Q: What does r2SCAN give for La$_2$Ni$_3$OsSi$_4$ (space group P$\bar{4}$m2)?
A: The field gradient Vzz (La) is -2.49 ×10²¹ V/m², the field gradient's asymmetry (La) is 0.48, the quadrupole coupling size (La) is 12.4 MHz and the highest NQR line (La) is 2.60 MHz.

Q: What does r2SCAN+rVV10 give for KBiSnCl$_6$ (space group P4$_2$nm)?
A: The formation energy is -1.43 eV per atom.

Q: What does r2SCAN+rVV10 give for NaYS$_2$(0001) covered by Rh(111) (remark: this method failed a lab check: work of separation)?
A: The work of separation is 0.512 J/m².

Q: What does r2SCAN+rVV10 give for Rb2TeI4Br2 (space group C2/m)?
A: The energy above hull is 5 meV/atom, the cohesive energy is 2.42 eV/atom, the density is 4.49 g/cm³ and the formation energy with spin-orbit coupling is -0.972 eV/atom.

Task: estimate the r2SCAN+rVV10 result for SrNi (space group P6$_3$/mmc).
Answer: shear modulus 12.3 GPa, Young's modulus 32.4 GPa, Poisson ratio 0.32, density 4.32 g/cm³, hydrostatic bulk modulus 27.8 GPa and universal anisotropy index 5.9

Q: What does HSE06 give for Ag2S3 (space group Fdd2)?
A: The volume is 25.6 Å³ per atom.

Q: What does G0W0 from r2SCAN give for TiFeCoAl (space group F-43m)?
A: The computed band gap by G0W0 is 0.56 eV.

Task: estimate the r2SCAN result for simple cubic BaBiO$_3$.
Answer: formation energy -1.97 eV per atom

Q: What does r2SCAN give for CaRhZn (space group Imma)?
A: The interband ε2 (3 eV) is 10 and the interband ε2 (5 eV) is 4.3.

Q: What does r2SCAN give for Mn$_2$Co$_2$Ni$_2$SnGe (space group P$\bar{4}$m2)?
A: The density is 8.61 g/cm³, the energy above competing phases is 17 meV/atom, the cohesive energy is 4.29 eV/atom and the states at Fermi level is 0.25 per eV per atom.

Q: What does PBEsol give for Cs$_2$Al$_2$P$_2$S (space group C2/m)?
A: The transverse speed of sound in a polycrystal is 2.375 km/s and the elastic Debye temperature is 260.5 K.

Q: What does DD-RSH-CAM give for C$_{10}$H$_9$N$_3$ (space group P$\bar{1}$) (P = 1 GPa)?
A: The computed smallest direct gap is 5.088 eV.